Calculated properties

Within r²SCAN with spin-orbit coupling, hexagonal K3Bi (P63/mmc, No. 194) is found to have an E_inv (r2SCAN, negative for inverted bands) of 0.10 eV.
BaGaBi (P-3m1, No. 164) was studied in r²SCAN with spin-orbit coupling, where its E_inv (r2SCAN, negative for inverted bands) equals -0.62 eV.
HgBi4P2 (C2/m, No. 12) was studied in r²SCAN with spin-orbit coupling, where its E_inv (r2SCAN, negative for inverted bands) equals -0.40 eV.
Within r²SCAN with spin-orbit coupling, BaAlPbH (P3m1, No. 156) is found to have an E_inv (r2SCAN, negative for inverted bands) of 0.33 eV.
Within r²SCAN with spin-orbit coupling, antiperovskite Ca3PbO is found to have an E_inv (r2SCAN, negative for inverted bands) of -0.19 eV.
CaPb2Po3 (P-3m1, No. 164) was studied in r²SCAN with spin-orbit coupling, where its E_inv (r2SCAN, negative for inverted bands) equals -0.16 eV.
Within r²SCAN with spin-orbit coupling, InP is found to have an E_inv (r2SCAN, negative for inverted bands) of 1.00 eV.
TeI (R-3m, No. 166) was studied in r²SCAN with spin-orbit coupling, where its E_inv (r2SCAN, negative for inverted bands) equals -0.30 eV.
BaPoO3 (Pnma) was studied in r²SCAN with spin-orbit coupling, where its E_inv (r2SCAN, negative for inverted bands) equals -1.54 eV.
Within r²SCAN with spin-orbit coupling, Rb4CdSb2 (R-3m, No. 166) is found to have an E_inv (r2SCAN, negative for inverted bands) of 1.03 eV.